UCu2 (Cmcm)
functional: rVV10
remark: another spin order may be lower
magnetic moment: 2.41 μB/formula unit

KAu (Pm-3m)
functional: DFT-PBE
magnetic moment: 0.00 μB/formula unit